YSeF (Cmcm) | r2SCAN shifted to the HSE06 gap | onset of direct absorption at 1 per μm: 3.83 eV | calculated onset above band gap: 0.47 eV | onset of direct absorption at 10 per μm: 4.06 eV | direct absorption at 589 nm: 0.00 per μm | efficiency of an ideal solar cell 0.5 μm thick by direct absorption: 0.2 %
SrAg2NiF6 (strontium silver nickel fluoride) (P2_1/c) | r2SCAN+U shifted to the HSE06 gap | onset of direct absorption at 1 per μm: 4.80 eV | calculated onset above band gap: 0.81 eV | onset of direct absorption at 10 per μm: 6.76 eV | direct absorption at 589 nm: 0.00 per μm | efficiency of an ideal solar cell 0.5 μm thick by direct absorption: 0.0 %
PaVCl6 (C2/m) | r2SCAN+U+rVV10 shifted to the HSE06 gap | onset of direct absorption at 1 per μm: 4.19 eV | calculated onset above band gap: 0.99 eV | onset of direct absorption at 10 per μm: 4.43 eV | direct absorption at 589 nm: 0.00 per μm | efficiency of an ideal solar cell 0.5 μm thick by direct absorption: 0.4 %
Rb2MnI4 (rubidium manganese iodide) (P2_1/m) | r2SCAN+U+rVV10 shifted to the HSE06 gap | onset of direct absorption at 1 per μm: 4.46 eV | calculated onset above band gap: 0.07 eV | onset of direct absorption at 10 per μm: 4.94 eV | direct absorption at 589 nm: 0.00 per μm | efficiency of an ideal solar cell 0.5 μm thick by direct absorption: 0.0 %
Sr3Pt2O6 (C2/c) | r2SCAN shifted to the HSE06 gap | onset of direct absorption at 1 per μm: 3.78 eV | calculated onset above band gap: 0.18 eV | onset of direct absorption at 10 per μm: 4.19 eV | direct absorption at 589 nm: 0.00 per μm | efficiency of an ideal solar cell 0.5 μm thick by direct absorption: 0.4 %
K2PaF6 (potassium protactinium fluoride) (P4_2/mnm) | r2SCAN shifted to the HSE06 gap | onset of direct absorption at 1 per μm: 5.08 eV | calculated onset above band gap: 1.92 eV | onset of direct absorption at 10 per μm: 5.21 eV | direct absorption at 589 nm: 0.00 per μm | efficiency of an ideal solar cell 0.5 μm thick by direct absorption: 0.2 %
wolframite-type FeNbO4 | r2SCAN+U shifted to the HSE06 gap | onset of direct absorption at 1 per μm: 3.67 eV | calculated onset above band gap: 0.11 eV | onset of direct absorption at 10 per μm: 3.90 eV | direct absorption at 589 nm: 0.00 per μm | efficiency of an ideal solar cell 0.5 μm thick by direct absorption: 0.6 %
SrFe2F6 (strontium iron fluoride) (C2/m) | r2SCAN+U shifted to the HSE06 gap | onset of direct absorption at 1 per μm: 6.51 eV | calculated onset above band gap: 3.09 eV | onset of direct absorption at 10 per μm: 8.20 eV | direct absorption at 589 nm: 0.00 per μm | efficiency of an ideal solar cell 0.5 μm thick by direct absorption: 0.0 %
C10H6Br2O2S3 (P-1) | r2SCAN+rVV10 shifted to the HSE06 gap | onset of direct absorption at 1 per μm: 3.49 eV | calculated onset above band gap: 0.02 eV | onset of direct absorption at 10 per μm: 3.53 eV | direct absorption at 589 nm: 0.00 per μm | efficiency of an ideal solar cell 0.5 μm thick by direct absorption: 1.3 %
C3H5N4NaO6 (P21/c) | r2SCAN+rVV10 shifted to the HSE06 gap | onset of direct absorption at 1 per μm: 4.93 eV | calculated onset above band gap: 0.30 eV | onset of direct absorption at 10 per μm: 5.94 eV | direct absorption at 589 nm: 0.00 per μm | efficiency of an ideal solar cell 0.5 μm thick by direct absorption: 0.0 %
SrGdO(BO3) (Pnma) | r2SCAN shifted to the HSE06 gap | onset of direct absorption at 1 per μm: 6.03 eV | calculated onset above band gap: 0.33 eV | onset of direct absorption at 10 per μm: 6.54 eV | direct absorption at 589 nm: 0.00 per μm | efficiency of an ideal solar cell 0.5 μm thick by direct absorption: 0.0 %
CuZnGe2O6 (C2/c) | r2SCAN shifted to the HSE06 gap | onset of direct absorption at 1 per μm: 3.94 eV | calculated onset above band gap: 0.27 eV | onset of direct absorption at 10 per μm: 4.60 eV | direct absorption at 589 nm: 0.00 per μm | efficiency of an ideal solar cell 0.5 μm thick by direct absorption: 0.0 %
PtC10N2H10Cl2 (P-1) | r2SCAN+rVV10 shifted to the HSE06 gap | onset of direct absorption at 1 per μm: 3.88 eV | calculated onset above band gap: 0.26 eV | onset of direct absorption at 10 per μm: 4.15 eV | direct absorption at 589 nm: 0.00 per μm | efficiency of an ideal solar cell 0.5 μm thick by direct absorption: 0.3 %
CdAl2GeO6 (C2/c) | r2SCAN shifted to the HSE06 gap | onset of direct absorption at 1 per μm: 4.12 eV | calculated onset above band gap: 0.07 eV | onset of direct absorption at 10 per μm: 5.79 eV | direct absorption at 589 nm: 0.00 per μm | efficiency of an ideal solar cell 0.5 μm thick by direct absorption: 0.0 %
Zn2NiF6 (zinc nickel fluoride) (C2/m) | r2SCAN+U shifted to the HSE06 gap | onset of direct absorption at 1 per μm: 6.36 eV | calculated onset above band gap: 0.43 eV | onset of direct absorption at 10 per μm: 7.23 eV | direct absorption at 589 nm: 0.00 per μm | efficiency of an ideal solar cell 0.5 μm thick by direct absorption: 0.0 %
BaTiO3 (barium titanium oxide) (C2/c) | r2SCAN shifted to the HSE06 gap | onset of direct absorption at 1 per μm: 5.01 eV | calculated onset above band gap: 0.15 eV | onset of direct absorption at 10 per μm: 5.14 eV | direct absorption at 589 nm: 0.00 per μm | efficiency of an ideal solar cell 0.5 μm thick by direct absorption: 0.0 %
Cs3BaPb2F9 (P-3m1) | r2SCAN shifted to the HSE06 gap with spin–orbit coupling | onset of direct absorption at 1 per μm: 4.28 eV | calculated onset above band gap: 0.01 eV | onset of direct absorption at 10 per μm: 5.14 eV | direct absorption at 589 nm: 0.00 per μm | efficiency of an ideal solar cell 0.5 μm thick by direct absorption: 0.0 %
RbPbTbBr6 (rubidium lead terbium bromide) (P-31c) | r2SCAN+rVV10 shifted to the HSE06 gap (remark: 4f levels left out) | onset of direct absorption at 1 per μm: 5.07 eV | calculated onset above band gap: 0.04 eV | onset of direct absorption at 10 per μm: 5.07 eV | direct absorption at 589 nm: 0.00 per μm | efficiency of an ideal solar cell 0.5 μm thick by direct absorption: 0.0 %
Mn2GaO4 (manganese gallium oxide) (P4_122) | r2SCAN+U shifted to the HSE06 gap | onset of direct absorption at 1 per μm: 2.88 eV | calculated onset above band gap: 0.05 eV | onset of direct absorption at 10 per μm: 3.58 eV | direct absorption at 589 nm: 0.00 per μm | efficiency of an ideal solar cell 0.5 μm thick by direct absorption: 5.9 %
Y2Mo3O12 (yttrium molybdenum oxide) (Pba2) | r2SCAN shifted to the HSE06 gap | onset of direct absorption at 1 per μm: 5.19 eV | calculated onset above band gap: 0.15 eV | onset of direct absorption at 10 per μm: 5.57 eV | direct absorption at 589 nm: 0.00 per μm | efficiency of an ideal solar cell 0.5 μm thick by direct absorption: 0.0 %
Cs2Li2TiS4 (cesium lithium titanium sulfide) (P4_2/mcm) | r2SCAN+rVV10 shifted to the HSE06 gap | onset of direct absorption at 1 per μm: 3.83 eV | calculated onset above band gap: 0.44 eV | onset of direct absorption at 10 per μm: 3.98 eV | direct absorption at 589 nm: 0.00 per μm | efficiency of an ideal solar cell 0.5 μm thick by direct absorption: 0.3 %
Li2TaNbO6 (P4mm) | r2SCAN shifted to the HSE06 gap | onset of direct absorption at 1 per μm: 4.47 eV | calculated onset above band gap: 0.91 eV | onset of direct absorption at 10 per μm: 5.42 eV | direct absorption at 589 nm: 0.00 per μm | efficiency of an ideal solar cell 0.5 μm thick by direct absorption: 0.0 %